First-principles data

Calculations on RhNi3 (I4/mmm) with MS0 yield a net magnetic moment of 3.31 μB per formula unit.
With hybrid DFT (HSE06), we obtain for CsCdP (P6_3/mmc, No. 194) a net magnetic moment of 0.00 μB per formula unit.
With r2SCANh, we obtain for TlGaO2 (P41212) a net magnetic moment of 0.00 μB per formula unit.
With DFT (r2SCAN), we obtain for DyPt2In (P6_3/mmc, No. 194) (remark: 4f moments left out) a net magnetic moment of 0.00 μB per formula unit.
With DFT (r2SCAN), we obtain for CsMnRu2O8 (P-1, No. 2) a net magnetic moment of 0.00 μB per formula unit.
Calculations on B2 CoFe with DFT (PBE) yield a net magnetic moment of 4.53 μB per formula unit.
Calculations on CoRu3Si4 (Pm) with optB88-vdW yield a net magnetic moment of 0.40 μB per formula unit.
Calculations on Sr2HoMoO6 (P21/c) with r2SCAN+U (remark: 4f moments left out) yield a net magnetic moment of 1.0 μB per formula unit.
With DFT (r2SCAN), we obtain for AgCdInSe3 (Cm) a net magnetic moment of 0.00 μB per formula unit.
Calculations on BaMnSe3 (C2/c, No. 15) with r2SCAN+rVV10 yield a net magnetic moment of 0.00 μB per formula unit.
With DFT (r2SCAN), we obtain for RbMn2Cl2F5 (I4/mmm, No. 139) a net magnetic moment of 8.0 μB per formula unit.
Calculations on Ni2Pd4Te (P4/mmm, No. 123) with DFT (PBEsol) (remark: the magnetic order is undecided) yield a net magnetic moment of 1.36 μB per formula unit.
Calculations on CsRbPtAs2 (Cmcm, No. 63) with DFT (r2SCAN) yield a net magnetic moment of 0.00 μB per formula unit.
Calculations on U4BN3 (Pm-3m, No. 221) with DFT (r2SCAN) (remark: the magnetic order is undecided) yield a net magnetic moment of 0.00 μB per formula unit.
With hybrid DFT (HSE06), we obtain for AlSi2S (R-3m, No. 166) a net magnetic moment of 0.00 μB per formula unit.
With revTPSS, we obtain for Ta2NbCrV2C4 (Pm, No. 6) (remark: another spin order may be lower) a net magnetic moment of 1.06 μB per formula unit.
With RPBE, we obtain for Ce15B8N25 (R-3c, No. 167) a net magnetic moment of 6.89 μB per formula unit.
Calculations on Pr2NBr2Cl (Ibam, No. 72) with r2SCAN+rVV10 (remark: 4f moments left out) yield a net magnetic moment of 0.00 μB per formula unit.
With DFT (r2SCAN), we obtain for BaPt3H6 (P6/mmm, No. 191) a net magnetic moment of 0.00 μB per formula unit.
With DFT (PBE), we obtain for 3R-silver nickelate a net magnetic moment of 0.94 μB per formula unit.
Calculations on CrNi2AuN (P4/mmm) with AM05 (remark: not the ground state) yield a net magnetic moment of 2.56 μB per formula unit.
Calculations on MgCu2Ga3 (P4mm, No. 99) with DFT (r2SCAN) yield a net magnetic moment of 0.00 μB per formula unit.
Calculations on MnCoSn4 (I422, No. 97) with DFT (LDA) (remark: other calculations of this phase find no net moment) yield a net magnetic moment of 2.16 μB per formula unit.
Calculations on PbThF6 (P-6m2, No. 187) with r2SCAN+rVV10 yield a net magnetic moment of 0.00 μB per formula unit.
Calculations on Ga5P3Te3 (Cc, No. 9) with hybrid DFT (HSE06) yield a net magnetic moment of 0.00 μB per formula unit.
Calculations on La2ZnO2 (I4/mmm, No. 139) with DFT (r2SCAN) yield a net magnetic moment of 0.00 μB per formula unit.
With DFT (PBE), we obtain for O3-NaVS2 (remark: not the ground state) a net magnetic moment of 2.00 μB per formula unit.
Calculations on PdAs2 (Pnnm) with r2SCAN+rVV10 yield a net magnetic moment of 0.00 μB per formula unit.
Calculations on Cu4Bi2O (P1) with r2SCAN+rVV10 yield a net magnetic moment of 0.00 μB per formula unit.
With r2SCAN+U, we obtain for AuAsO4 (C2/c, No. 15) a net magnetic moment of 0.00 μB per formula unit.
With DFT (r2SCAN), we obtain for cadmium orthosilicate (R-3, No. 148) a net magnetic moment of 0.00 μB per formula unit.
With DFT (r2SCAN), we obtain for Ruddlesden–Popper potassium tetrafluoronickelate(II) a net magnetic moment of 0.00 μB per formula unit.